With DFT (r2SCAN), we obtain for Sc6Au2CO (Fm-3m) a convex hull distance ΔE_hull of 40 meV atom⁻¹, a cohesive energy of 5.39 eV/atom, a total DOS at the Fermi energy of 1.14 per eV per atom, an unrenormalised electronic heat capacity coefficient of 26.9 mJ/(mol K²), a ρ of 6.68 g cm⁻³ and a formation energy with SOC of -1.271 eV/atom. With PBEsol+DMFT, we obtain for CoTi2S4 (C2/m) (P = 2 GPa) an electronic specific heat coefficient Cel/T of 17.199 mJ/(mol K²).